Calculated properties

C6H5Cu2N5 (space group P2_1/c), missing nitrogen atom, 4e (0.36, 0.67, 0.88), μi from equilibrium with the host's decomposition phases; r²SCAN+rVV10 with HSE06 band edges (remark: further charges may be stable); defect formation energy of the 0 charge state for EF at the valence band edge 1.36 eV; defect formation energy of the -1 charge state for EF at the valence band edge 3.53 eV
vacancy-ordered double perovskite Cs2TeI6; r²SCAN+rVV10; electric field gradient (EFG) Vzz at cesium nuclei 0.00 ×10²¹ V/m²; electric field gradient (EFG) Vzz at tellurium nuclei 0.00 ×10²¹ V/m²; electric field gradient (EFG) Vzz at iodine nuclei 60.3 ×10²¹ V/m²; EFG asymmetry (I) 0.00; I NQCC (absolute value) 1003 MHz; position of the highest-frequency peak in the iodine NQR spectrum 301 MHz